Computed values

According to r2SCAN with HSE06's shift, amorphous Si₀.₈₈Ti₀.₀₇Al₀.₀₅Ox (remark: a learned potential made the glass) has a computed Tauc optical gap of 4.923 eV and a n (λ = 633 nm) of 1.505.

According to r2SCAN+rVV10, BaTe3 (barium tritelluride) (space group No. 113) has an in-plane electron effective mass m*_ab of 0.44 m_0 and a m_e*[001] of 1.2 m_0.

According to r2SCAN+rVV10, Cl3RhSe6 (space group No. 167) has an effective mass of electrons of 1.40 m_0.

At the r²SCAN level, Ag3Ba2In4Li (space group No. 115) shows a cell volume per atom of 27.0 Å3/atom.

At the r²SCAN level, NaSiH3 (sodium silanide) (space group No. 62) shows an enthalpy of formation of -0.10 eV per atom.

According to HSE06, Bi2(SeO3)3 (space group P21/c) has a computed direct band gap of 4.87 eV and a computed fundamental gap including spin–orbit effects of 4.05 eV.

According to r2SCAN+U, GeO4V (space group No. 82) has an enthalpy of formation of -2.04 eV per atom.

According to HSE06, a Zn vacancy (VZn) in ilmenite zinc metastannate has a trap level E_t − E_v (3+/4+) of 0.32 eV, a trap depth E_c − E_t (3+/4+) of 3.03 eV, a trap level E_t − E_v (2+/3+) of 0.70 eV, a trap depth E_c − E_t (2+/3+) of 2.66 eV, a trap level E_t − E_v (2-/0) of 1.25 eV and a trap depth E_c − E_t (2-/0) of 2.10 eV.